{"compound": "CaRu deposited on a-Al2O3", "method": "DFT-r2SCAN", "remark": "a learned potential made the glass; this method failed a lab check: effective work function on HfO₂", "metal gate effective work function [eV]": 3.29}
{"compound": "AlPb deposited on a-Al2O3", "method": "DFT-r2SCAN", "remark": "a learned potential made the glass; this method failed a lab check: effective work function on HfO₂", "metal gate effective work function [eV]": 3.742}
{"compound": "Ta3Tl deposited on a-SiO2", "method": "DFT-r2SCAN", "remark": "a learned potential made the glass", "metal gate effective work function [eV]": 3.982, "Φm,vac (separated metal slab) [eV]": 4.159, "unrelaxed work of separation [J m⁻²]": 0.643}
{"compound": "crystalline TaTi deposited on a-ZrO2, with 7 interfacial O atoms per nm²", "method": "DFT-r2SCAN", "remark": "a learned potential made the glass; this method failed its lab check", "metal gate effective work function [eV]": 3.678}
{"compound": "V3Pd deposited on a-HfO2", "method": "DFT-r2SCAN", "remark": "a learned potential made the glass; this method failed a lab check: effective work function on HfO₂", "metal gate effective work function [eV]": 3.916}
{"compound": "Re3Pb deposited on a-ZrO2", "method": "DFT-r2SCAN", "remark": "a learned potential made the glass; this method failed a lab check: effective work function on HfO₂", "metal gate effective work function [eV]": 4.45}
{"compound": "crystalline Ti3AlC4 deposited on a-Al2O3", "method": "DFT-r2SCAN", "remark": "a learned potential made the glass; this method failed its lab check", "metal gate effective work function [eV]": 3.496}
{"compound": "crystalline Zr3WN4 on amorphous HfO2 with 2 O/nm² between them", "method": "DFT-r2SCAN", "remark": "a learned potential made the glass; this method failed its lab check", "metal gate effective work function [eV]": 3.718}